DFT results

[r2SCAN] LaNiAsO (P4/nmm): unit-cell volume = 139.5 Å³, number of formula units Z = 2, volume per atom = 17.44 Å³
[PBEsol] rock-salt magnesium selenide (Fm-3m): unit-cell volume (Z = 4) = 161.7 Å³
[HSE06] SrPt2Hg3 (P6/mmm): unit-cell volume = 136.0 Å³, number of formula units Z = 1, volume per atom = 22.66 Å³
[HSE06+D3(BJ)] CB4Cl6O (R3m): unit-cell volume (hexagonal axes) = 779.5 Å³, number of atoms in the cell = 36, volume per atom = 21.65 Å³
[PBEsol] TaPd6Zn (P4/mmm): unit-cell volume = 116.8 Å³, number of atoms in the cell = 8, volume per atom = 14.60 Å³
[SevenNet-l3i5+D3(BJ) (machine-learned potential)] BaSrZr2O6 (Pmm2): unit-cell volume = 148.7 Å³, number of formula units Z = 1, volume per atom = 14.87 Å³
[PET-OMAD-S (machine-learned potential)] Ti2TaW3 (P3m1): unit-cell volume = 95.92 Å³, number of formula units Z = 1, volume per atom = 15.99 Å³
[LDA] CoNiCuGa2 (P3m1): unit-cell volume = 63.20 Å³, number of formula units Z = 1
[r2SCAN+U] thallium nickelate (TlNiO3) (P21/c): unit-cell volume (20 atoms) = 214.6 Å³
[r2SCAN] Y6CoCu5 (Immm): unit-cell volume (24 atoms) = 494.9 Å³, volume per atom = 20.62 Å³
[r2SCAN] Y3PtSi3 (Imm2): unit-cell volume (14 atoms) = 297.4 Å³
[rVV10] TeSe2 (C2) (remark: doubtful: it relaxed to a cell whose proportions differ from the given one's by over 8%): unit-cell volume = 176.4 Å³, number of atoms in the cell = 6, volume per atom = 29.40 Å³
[PET-OMat-S (machine-learned potential)] W2Mn4GeSi (P4/mmm): unit-cell volume = 100.5 Å³, number of formula units Z = 1
[SevenNet-l3i5 (machine-learned potential)] Rh3PtGa2 (P2/m): unit-cell volume (Z = 1) = 87.25 Å³
[r2SCAN] Fe5GaIn2 (P4/mmm): unit-cell volume = 232.2 Å³, number of formula units Z = 2
[SevenNet-l3i5 (machine-learned potential)] TiSi2O6 (C222): unit-cell volume = 288.3 Å³, number of formula units Z = 2, volume per atom = 16.02 Å³
[r2SCAN] MoCo (Cmme): unit-cell volume = 108.6 Å³, number of formula units Z = 4, volume per atom = 13.57 Å³
[r2SCAN] CaGd2TlN (P4/mmm): unit-cell volume (10 atoms) = 231.9 Å³, volume per atom = 23.19 Å³
[PBEsol] YSc2InP4 (I4/mmm): unit-cell volume = 319.2 Å³, number of formula units Z = 2
[r2SCAN+rVV10] Ca2La3Si3 (P63/mcm): unit-cell volume = 457.4 Å³, number of atoms in the cell = 16
[SOGGA11] MnCo4Ga3 (P4/mmm): unit-cell volume (Z = 1) = 100.0 Å³, volume per atom = 12.51 Å³
[HSE06+D3(BJ)] C14H12Ag2F6N4S4 (P-1) (remark: doubtful: the cell isn't fully relaxed): unit-cell volume = 539.9 Å³, number of atoms in the cell = 42, volume per atom = 12.86 Å³
[HSE06] ZrIrP (P-62m): unit-cell volume (Z = 3) = 137.4 Å³
[r2SCAN+rVV10] orthorhombic lanthanum indate (Pnma): unit-cell volume = 278.8 Å³, number of formula units Z = 4, volume per atom = 13.94 Å³